DFT results

According to SevenNet-l3i5 (machine-learned potential), ordered Ta0.6Nb0.4C (Cm) has a unit cell volume of 234.1 Å³, a number of atoms in the cell of 20 and a volume per atom of 11.71 Å³.
According to GGA-PBEsol, K2TiH6 (P-62m) has a unit cell volume (Z = 1) of 100.2 Å³.
At the mBEEF level, ordered Mg0.5Zn0.5CN2 (R-3m) shows a unit cell volume (hexagonal axes, 24 atoms) of 262.0 Å³ and a volume per atom of 10.92 Å³.
According to vdW-DF3-opt1, SrCuSb (P63/mmc) has a unit cell volume (6 atoms) of 151.5 Å³.